DFT results

RhPtCuZn (#216) by r²SCAN (remark: metallic, and in good metals electrons carry most of the heat) -> ratio of bulk modulus to shear modulus 3.35, longitudinal sound velocity 4.66 km/s, speed of sound (transverse waves) 2.15 km/s, average elastic wave velocity vm 2.42 km/s, Debye temp. 304 K, minimum lattice thermal conductivity 0.89 W/m-K
ScHfWO6 (P42nm) by r²SCAN+U -> ratio of bulk modulus to shear modulus 2.20, longitudinal sound velocity 6.77 km/s, speed of sound (transverse waves) 3.60 km/s, average elastic wave velocity vm 4.02 km/s, Debye temp. 523 K, minimum lattice thermal conductivity 1.5 W/m-K
Ti6In2N (#139) by r²SCAN (remark: metallic, and in good metals electrons carry most of the heat) -> ratio of bulk modulus to shear modulus 2.01, longitudinal sound velocity 6.05 km/s, speed of sound (transverse waves) 3.31 km/s, average elastic wave velocity vm 3.69 km/s, Debye temp. 435 K, minimum lattice thermal conductivity 1.1 W/m-K
CuTi2O2(PO4)2 (#14) by r²SCAN -> ratio of bulk modulus to shear modulus 2.50, longitudinal sound velocity 6.97 km/s, speed of sound (transverse waves) 3.56 km/s, average elastic wave velocity vm 3.99 km/s, Debye temp. 523 K, minimum lattice thermal conductivity 1.5 W/m-K
In4Ga (#2) by r²SCAN (remark: metallic, and in good metals electrons carry most of the heat) -> ratio of bulk modulus to shear modulus 6.75, longitudinal sound velocity 2.62 km/s, speed of sound (transverse waves) 0.92 km/s, average elastic wave velocity vm 1.05 km/s, Debye temp. 107 K, minimum lattice thermal conductivity 0.29 W/m-K
ZnGa3 (Cmmm) by r²SCAN (remark: metallic, and in good metals electrons carry most of the heat) -> ratio of bulk modulus to shear modulus 8.98, longitudinal sound velocity 3.29 km/s, speed of sound (transverse waves) 1.03 km/s, average elastic wave velocity vm 1.17 km/s, Debye temp. 136 K, minimum lattice thermal conductivity 0.45 W/m-K
Hf2MoSn (#123) by r²SCAN (remark: metallic, and in good metals electrons carry most of the heat) -> ratio of bulk modulus to shear modulus 2.41, longitudinal sound velocity 4.32 km/s, speed of sound (transverse waves) 2.23 km/s, average elastic wave velocity vm 2.50 km/s, Debye temp. 275 K, minimum lattice thermal conductivity 0.67 W/m-K
BaTi4S8 (#166) by r²SCAN (remark: metallic, and in good metals electrons carry most of the heat) -> ratio of bulk modulus to shear modulus 1.56, longitudinal sound velocity 5.03 km/s, speed of sound (transverse waves) 2.96 km/s, average elastic wave velocity vm 3.28 km/s, Debye temp. 338 K, minimum lattice thermal conductivity 0.73 W/m-K